{"formula": "Pt₁₂CrTi₃", "sg": "P4/mmm, No. 123", "xc": "r²SCAN + spin-orbit coupling", "orbital moment μ_L of Cr for spins parallel to the c axis [Bohr magnetons]": 0.053}
{"formula": "Pd₅NiMn₂", "sg": "I4/mmm, No. 139", "xc": "r²SCAN + spin-orbit coupling", "orbital moment μ_L of Ni for spins parallel to the c axis [Bohr magnetons]": 0.062, "orbital moment per Ni atom (M ∥ a) [Bohr magnetons]": 0.071}
{"formula": "Co₂Nb₃Si", "sg": "Fd3̄m, No. 227", "xc": "r²SCAN + spin-orbit coupling", "orbital moment per Co atom (M ∥ a) [Bohr magnetons]": 0.049}
{"formula": "RuFeSr₂O₆", "sg": "Fm3̄m, No. 225", "xc": "r²SCAN + spin-orbit coupling", "O orbital moment for magnetization along [1 1 1̄] [Bohr magnetons]": 0.003, "O orbital moment for magnetization along [1 1̄ 0] [Bohr magnetons]": 0.003}